{"compound": "potassium dysprosium copper sulfide (K2Dy4Cu4S9)", "space_group": "C2/m", "method": "r2SCAN", "mean energy of the filled sulfur 3p states measured from the valence band edge [eV]": -3.25}
{"compound": "rhombohedral NaNO3 (0001) covered by tetragonal MoSi2 (101)", "method": "r2SCAN+rVV10", "remark": "this method failed a lab check: work of separation", "work of separation per unit area [J/m^2]": 1.43}
{"compound": "Rb-Na-Au-Bi compound RbNa2Au3Bi2", "space_group": "R-3m", "system": "(0001) surface plane", "method": "r2SCAN+rVV10", "surface ionization energy [eV]": 2.38}
{"compound": "Ag-Au-Zn compound Ag2Au5Zn", "space_group": "I4/mmm", "method": "r2SCAN", "silver 4d density of states at the Fermi energy per eV per silver atom": 0.043, "gold 5d density of states at the Fermi energy per eV per gold atom": 0.090, "zinc 3d density of states at the Fermi energy per eV per zinc atom": 0.005}
{"compound": "calcium lanthanum plutonium nitride (Ca3La2PuN6)", "space_group": "C2/m", "method": "r2SCAN", "calculated band gap [eV]": 0.55}
{"compound": "Y3Sc2AlN6", "space_group": "Pmm2", "method": "HSE06", "calculated E_g^dir [eV]": 1.240}
{"compound": "Na2Np2VS6", "space_group": "C2/m", "method": "r2SCAN", "μ_Np [μB]": 3.09, "μ_V [μB]": 2.22}
{"compound": "barium yttrium telluride (BaY2Te4)", "space_group": "Pnma", "method": "r2SCAN+rVV10", "remark": "without LO-TO splitting", "highest-frequency Γ mode without LO–TO splitting [1/cm]": 190}
{"compound": "palladium boride (Pd16B3)", "space_group": "C2/c", "method": "RPBE", "O adsorption energy (RPBE) [eV]": 0.48}
{"compound": "lanthanum gallium germanide (La3Ga2Ge4)", "space_group": "C2/m", "method": "r2SCAN", "color coordinate L*": 75, "CIELAB a*": 1, "CIELAB b* (+ yellow, − blue)": 3, "C* (CIELAB color)": 3}
{"compound": "BaIrZnAl2", "space_group": "P4/mmm", "method": "r2SCAN", "barium 5d density of states at the Fermi energy per eV per barium atom": 1.04, "iridium 5d density of states at the Fermi energy per eV per iridium atom": 0.40, "zinc 3d density of states at the Fermi energy per eV per zinc atom": 0.009, "aluminum 3p density of states at the Fermi energy per eV per aluminum atom": 0.23}
{"compound": "Ba2SiS", "space_group": "Cmcm", "method": "r2SCAN+rVV10", "plasma frequency [eV]": 1.64, "Fermi velocity v_F (rms) [×10⁵ m/s]": 3.84, "product of resistivity and mean free path [×10⁻¹⁶ Ω m²]": 89.7, "smallest intraband plasma frequency [eV]": 0.57, "max. plasma freq. [eV]": 2.42, "electrical resistivity times electron mean free path (ρ·λ) for transport along the best axis [×10⁻¹⁶ Ω m²]": 47.1}
{"compound": "ordered Zr0.5Ti0.5Ir", "space_group": "Cmcm", "method": "r2SCAN", "ρ × λ (worst axis) [×10⁻¹⁶ Ω m²]": 93.0}
{"compound": "Mg-Rh-Cu-In compound Mg3RhCu2In3", "space_group": "P-62m", "method": "r2SCAN", "minimum Mg–Rh interatomic distance [angstrom]": 2.63, "minimum Mg–Cu interatomic distance [angstrom]": 2.80, "minimum Rh–In interatomic distance [angstrom]": 2.88}
{"compound": "Pnma Ni2Ge(001) on P-4m2 InGaSb2(112) [zincblende (110)]", "method": "r2SCAN+rVV10", "remark": "this method failed a lab check: work of separation", "work of separation per unit area [J/m^2]": 2.27}
{"compound": "barium silver phosphide (Ba6AgP)", "space_group": "P-31c", "method": "r2SCAN", "calculated band gap [eV]": 0.00}
{"compound": "GaSrPO", "space_group": "P6_3mc", "method": "r2SCAN", "electron band mass [m_0]": 0.31}
{"compound": "LiDySe2", "space_group": "R-3m", "method": "r2SCAN", "elastic stiffness C11 [GPa]": 102, "elastic stiffness C12 [GPa]": 27.5, "elastic stiffness C13 [GPa]": 20.4, "elastic stiffness C33 [GPa]": 69.7, "elastic stiffness C44 [GPa]": 19.1, "elastic stiffness C14 [GPa]": -3.3}
{"compound": "graphite (C)", "space_group": "P6_3/mmc", "system": "under uniaxial strain of -1% in the [1-100] direction", "measured": "unstrained C (graphite, P63/mmc): highest zone-centre phonon = 1588 cm⁻¹ (E1u infrared-active mode, infrared spectroscopy)", "method": "vdW-DF3-opt1", "remark": "without LO-TO splitting", "highest-frequency Γ mode without LO–TO splitting [1/cm]": 1618}
{"compound": "C18H10F2N2O4", "space_group": "P-1", "system": "at 1 GPa", "method": "HSE06+D3(BJ)", "electronic density of states near the Fermi level (within about 0.4 eV) [states/eV per atom]": 0.072}
{"compound": "Hf3Ba3As5P", "space_group": "Cm", "method": "HSE06", "electronic density of states near the Fermi level (within about 0.4 eV) [states/eV per atom]": 0.104, "enthalpy of mixing ΔH_mix from the R-3m end members BaHfAs2 and BaHfP2 [meV per atom]": 1.611}
{"compound": "fibrous red P", "method": "r2SCAN+SOC", "undoped Seebeck coefficient at 900 K [μV K⁻¹]": 50}
{"compound": "In3NaP2Te2", "space_group": "P-4m2", "method": "r2SCAN", "wavenumber of the lowest-lying optical phonon at the Brillouin zone centre (negative if imaginary) [1/cm]": 25.55}
{"compound": "C7H5ClN4", "space_group": "P-1", "method": "r2SCAN+rVV10 shifted to the HSE06 gap", "RI (λ = 589 nm, close to the ac-plane normal)": 1.53, "principal refractive index at 589 nm (10° from a)": 1.89, "589 nm index of refraction with vibration direction nearly normal to (001)": 2.18}